DFT results

Ir4Si5 (P21/m, No. 11) (evaluated at temperature T = 300 K) was studied in r²SCAN, where its frequency ω at which the normalized cumulative κL of 100 nm grains reaches 50% equals 77 cm^-1 and its frequency ω at which the normalized cumulative κL of 100 nm grains reaches 90% equals 146 cm^-1.
O12TeTl6 (R-3, No. 148) (evaluated at temperature T = 600 K) was studied in r²SCAN, where its frequency ω at which the normalized cumulative κL of 100 nm grains reaches 50% equals 45 cm^-1 and its frequency ω at which the normalized cumulative κL of 100 nm grains reaches 90% equals 352 cm^-1.
Within r²SCAN, Ag6GeO8S (I41/amd, No. 141) (evaluated at temperature T = 300 K) is found to have a frequency ω at which the normalized cumulative κL of 100 nm grains reaches 50% of 40 cm^-1.
Within r²SCAN, Ca5Al2Si2N8 (Pbcn) (at 300 K) is found to have a frequency ω at which the normalized cumulative κL of 100 nm grains reaches 50% of 90 cm^-1 and a frequency ω at which the normalized cumulative κL of 100 nm grains reaches 90% of 366 cm^-1.
Within r²SCAN+rVV10, Br3Pr (P63/m, No. 176) (evaluated at temperature T = 600 K) is found to have a frequency ω at which the normalized cumulative κL of 100 nm grains reaches 50% of 49 cm^-1 and a frequency ω at which the normalized cumulative κL of 100 nm grains reaches 90% of 124 cm^-1.
BiNi2ScO6 (R3) (at 300 K) was studied in r²SCAN+U, where its frequency ω at which the normalized cumulative κL of 100 nm grains reaches 50% equals 79 cm^-1 and its frequency ω at which the normalized cumulative κL of 100 nm grains reaches 90% equals 208 cm^-1.
BeMgS2 (Cm, No. 8) (evaluated at temperature T = 300 K) was studied in r²SCAN, where its frequency ω at which the normalized cumulative κL of 100 nm grains reaches 50% equals 120 cm^-1 and its frequency ω at which the normalized cumulative κL of 100 nm grains reaches 90% equals 249 cm^-1.
Within r²SCAN+rVV10, Ba3BrTl (P21/m, No. 11) (evaluated at temperature T = 300 K) is found to have a frequency ω at which the normalized cumulative κL of 100 nm grains reaches 50% of 25 cm^-1 and a frequency ω at which the normalized cumulative κL of 100 nm grains reaches 90% of 64 cm^-1.
Within r²SCAN, AlCuSTe (Cc, No. 9) (evaluated at temperature T = 300 K) is found to have a frequency ω at which the normalized cumulative κL of 100 nm grains reaches 50% of 46 cm^-1 and a frequency ω at which the normalized cumulative κL of 100 nm grains reaches 90% of 95 cm^-1.
AlBiO6Te (P-31c, No. 163) (evaluated at temperature T = 300 K) was studied in r²SCAN, where its frequency ω at which the normalized cumulative κL of 100 nm grains reaches 50% equals 98 cm^-1 and its frequency ω at which the normalized cumulative κL of 100 nm grains reaches 90% equals 347 cm^-1.
Within r²SCAN, B2S4Sr (P21/c, No. 14) (evaluated at temperature T = 300 K) is found to have a frequency ω at which the normalized cumulative κL of 100 nm grains reaches 50% of 63 cm^-1 and a frequency ω at which the normalized cumulative κL of 100 nm grains reaches 90% of 314 cm^-1.
CoGd7I12 (P1, No. 1) (evaluated at temperature T = 300 K) was studied in r²SCAN+rVV10, where its frequency ω at which the normalized cumulative κL of 100 nm grains reaches 50% equals 24 cm^-1 and its frequency ω at which the normalized cumulative κL of 100 nm grains reaches 90% equals 64 cm^-1.
Within r²SCAN, Ca6O8Pt (Fm-3m, No. 225) (evaluated at temperature T = 300 K) is found to have a frequency ω at which the normalized cumulative κL of 100 nm grains reaches 50% of 102 cm^-1 and a frequency ω at which the normalized cumulative κL of 100 nm grains reaches 90% of 276 cm^-1.
Within r²SCAN+U, NaVSi2O6 (C2/c) (at 300 K) is found to have a frequency ω at which the normalized cumulative κL of 100 nm grains reaches 50% of 115 cm^-1 and a frequency ω at which the normalized cumulative κL of 100 nm grains reaches 90% of 335 cm^-1.
Ag2P2O7 (C2/c) (at 600 K) was studied in r²SCAN, where its frequency ω at which the normalized cumulative κL of 100 nm grains reaches 50% equals 52 cm^-1 and its frequency ω at which the normalized cumulative κL of 100 nm grains reaches 90% equals 268 cm^-1.
ErNaSe2 (R-3m, No. 166) (evaluated at temperature T = 300 K) was studied in r²SCAN, where its frequency ω at which the normalized cumulative κL of 100 nm grains reaches 50% equals 69 cm^-1 and its frequency ω at which the normalized cumulative κL of 100 nm grains reaches 90% equals 145 cm^-1.
Ga2SSe2 (I41md, No. 109) (evaluated at temperature T = 600 K) was studied in r²SCAN+rVV10, where its frequency ω at which the normalized cumulative κL of 100 nm grains reaches 50% equals 35 cm^-1 and its frequency ω at which the normalized cumulative κL of 100 nm grains reaches 90% equals 150 cm^-1.
Cs2RbPaSe4 (P2/m) (at 300 K) was studied in r²SCAN+rVV10, where its frequency ω at which the normalized cumulative κL of 100 nm grains reaches 50% equals 60 cm^-1 and its frequency ω at which the normalized cumulative κL of 100 nm grains reaches 90% equals 148 cm^-1.
Within r²SCAN, BaCO3 (Pmmn) (at 300 K) is found to have a frequency ω at which the normalized cumulative κL of 100 nm grains reaches 50% of 65 cm^-1 and a frequency ω at which the normalized cumulative κL of 100 nm grains reaches 90% of 202 cm^-1.
BaO9TeW2 (P21, No. 4) (evaluated at temperature T = 300 K) was studied in r²SCAN, where its frequency ω at which the normalized cumulative κL of 100 nm grains reaches 50% equals 45 cm^-1 and its frequency ω at which the normalized cumulative κL of 100 nm grains reaches 90% equals 309 cm^-1.
Fe2MoO4 (C2/m) (at 300 K) was studied in r²SCAN+U, where its frequency ω at which the normalized cumulative κL of 100 nm grains reaches 50% equals 98 cm^-1 and its frequency ω at which the normalized cumulative κL of 100 nm grains reaches 90% equals 202 cm^-1.
Within r²SCAN, type-II clathrate Si (Fd-3m, No. 227) (evaluated at temperature T = 600 K) is found to have a frequency ω at which the normalized cumulative κL of 100 nm grains reaches 50% of 105 cm^-1 and a frequency ω at which the normalized cumulative κL of 100 nm grains reaches 90% of 227 cm^-1.
spinel CoCr2O4 (Fd-3m, No. 227) (evaluated at temperature T = 600 K) was studied in r²SCAN+U, where its frequency ω at which the normalized cumulative κL of 100 nm grains reaches 50% equals 125 cm^-1 and its frequency ω at which the normalized cumulative κL of 100 nm grains reaches 90% equals 290 cm^-1.
KScSeTe (R3m, No. 160) (evaluated at temperature T = 600 K) was studied in r²SCAN+rVV10, where its frequency ω at which the normalized cumulative κL of 100 nm grains reaches 50% equals 69 cm^-1 and its frequency ω at which the normalized cumulative κL of 100 nm grains reaches 90% equals 147 cm^-1.